α-BiLi by WC => unit cell volume 46.82 Å³, number of atoms in the cell 2